Crystal, Symmetry, System, Functional, Remark, Result
monoclinic BiLa4SbTe2, P2/m, -, r2SCAN+rVV10, -, Te 5s PDOS at EF (states/eV/Te atom) 0.004; Te 5p PDOS at EF (states/eV/Te atom) 0.062
monoclinic CaN3TaZn, Cc, -, HSE, -, calculated lowest direct bandgap 4.13 eV; calculated band gap in the presence of spin-orbit coupling 3.92 eV; density 6.26 g/cm^3; energy relative to competing phases 10 meV per atom
orthorhombic GdZn3, Cmcm, -, r²SCAN, -, zz component of the Gd electric-field-gradient tensor in its principal axis system 4.79 ×10²¹ V/m²; electric field gradient asymmetry η at the gadolinium nucleus 0.64; abs(CQ) for Gd 147 MHz; highest NQR transition frequency for Gd 78.4 MHz
aragonite-type BO3Pr, -, -, r2SCAN shifted to the HSE06 gap, 4f levels left out, "lowest photon energy with direct absorption coefficient α_dir ≥ 1 μm⁻¹ 6.56 eV; calculated energy difference ΔE (absorption onset minus band gap) 0.21 eV; lowest photon energy with direct absorption coefficient α_dir ≥ 10 μm⁻¹ 7.46 eV; direct optical absorption coefficient α at λ = 589 nm 0.00 per μm; ideal solar cell efficiency η (thickness L = 0.5 μm, direct absorption) 0.0 %"
C30H22N6, P-1, -, r2SCAN+rVV10, -, average volume per atom 10 A^3/atom
Ag6AsPS8, Pm, -1.6% uniaxial strain along [100], r²SCAN, -, softest optical mode frequency at q = 0 (negative if unstable) 23.03 cm^-1
monoclinic GeMgO8P2, C2/m, "uniaxially strained by +2% along [001], zero transverse strain", r2SCAN+D3(BJ), -, softest optical mode frequency at q = 0 (negative if unstable) 150.4 cm^-1; mean high-frequency relative permittivity 2.901; mean long-wavelength refractive index 1.703
monoclinic AgAuLa2O6, C2/m, -, r²SCAN, -, average volume per atom 15 A^3/atom
monoclinic MnO4Rh, P21/c, -, r2SCAN+U, -, net magnetic moment μ 0.3 Bohr magnetons per atom
Y0.25Sc0.75VO4, I41/a, random-alloy phase, r²SCAN, -, alloy mixing energy E_mix 7.4 meV per atom; enthalpic interaction parameter 0.235 eV per shared site; density 4.40 g/cm^3; (V − V_Vegard)/V_Vegard 0.1 %
tetragonal O7Sr3Zr2(001) slab, I4/mmm, "outermost layer O, subsurface Sr, from the bulk band edges", HSE, -, surface ionization potential 5.2 eV
Ta2W2Nb, C2/m, -, HSE, -, softest optical mode frequency at q = 0 (negative if unstable) 103.8 cm^-1
tetragonal GaNSc2Ti, P4/mmm, -, r²SCAN, -, real part of the dielectric constant at a wavelength of 633 nm 14; ε2 at 633 nm 19
rhombohedral Cr8Cu3Se16Zn, R3m, -, r²SCAN, -, enthalpy of formation -0.7 eV atom⁻¹
La3Fe deposited on ZrO2, -, -, r2SCAN with HSE06 band edges, a learned potential made the glass; doubtful, hole Schottky barrier 4.343 eV
CaAg2GeF8, P2/m, -, r²SCAN, -, zz component of the Ag electric-field-gradient tensor in its principal axis system 8.26 ×10²¹ V/m²; electric field gradient asymmetry η at the silver nucleus 0.32; zz component of the Ca electric-field-gradient tensor in its principal axis system -6.11 ×10²¹ V/m²; electric field gradient asymmetry η at the calcium nucleus 0.91; abs(CQ) for Ca 6.03 MHz; highest NQR transition frequency for Ca 1.18 MHz
monoclinic Ca4Ir3O10, P21/c, -, r²SCAN, the magnetic order is undecided, largest local moment 0.16 μB; saturation magnetic polarisation Js 0.05 T; modulus of the electron spin polarization P(EF) 89 %
fcc Pt(111) on an anti-Ruddlesden–Popper Ca4Bi2O(001) substrate, -, -, r2SCAN+rVV10, -, smallest cross-interface atomic separation 2.76 Å; interfacial dipole 2.57 eV
Ga2NP, R3m, at 8 GPa, GGA-PBEsol, -, mean density of states in a window of roughly ±0.2 eV centred on EF 0.077 states/eV per atom
tetragonal BiCa2NSr, P4/mmm, vanadium substitutional on calcium, r2SCAN+rVV10 with HSE06 band edges, further charges may be stable, ZPL energy for electron capture by the +2 charge state 0.49 eV; E_rel (e⁻ capture at q = +2) 0.59 eV; average phonon energy ⟨ħω⟩ for electron trapping at a defect of charge +2 37 meV; classical energy barrier to non-radiative electron capture by the defect in charge state +2 0.00 eV
cubic Cu3Se4Ti, P-43m, -, r²SCAN, -, modulus of rigidity 15.1 GPa; tensile modulus 39.0 GPa; lateral contraction ratio ν 0.29; density 5.16 g/cm^3; bulk modulus (K) 31.6 GPa; universal anisotropy factor AU 0.75
monoclinic P4Sn, P21/c, -, r²SCAN, -, modulus of rigidity 18.1 GPa; tensile modulus 46.8 GPa; lateral contraction ratio ν 0.29; density 3.60 g/cm^3; bulk modulus (K) 30.8 GPa; universal anisotropy factor AU 1.8
hexagonal AsSr, P-62m, temperature: 300, "PET-OMAD, anharmonic (SCPH), on a structure that the potential relaxed and DFT didn't", -, "lowest static phonon frequency in the supercell at 300 K (SCPH, machine-learned potential) 33 cm^-1; SCPH static frequency of the lowest cell-doubling phonon at 300 K with an MLIP 49 cm^-1; SCPH anharmonicity parameter σ at T = 300 K with quantum nuclear motion, using a machine-learning interatomic potential 0.23; vibrational contribution to the free energy at 300 K by SCPH with a machine-learned force field (MLFF) -45.7 meV per atom; minimum T with no imaginary phonon modes (SCPH + MLIP) 0.0 K; MLIP-based SCPH anharmonicity σ at T = 300 K excluding zero-point fluctuations 0.22"
InAl2As3, Cc, interstitial Al, r2SCAN+rVV10 with HSE06 band edges, further charges may be stable, (2+/3+) CTL above the VBM 0.86 eV; (2+/3+) CTL below the CBM 1.17 eV; (+/2+) CTL above the VBM 1.21 eV; (+/2+) CTL below the CBM 0.83 eV; (0/+) CTL above the VBM 2.02 eV; (0/+) CTL below the CBM 0.01 eV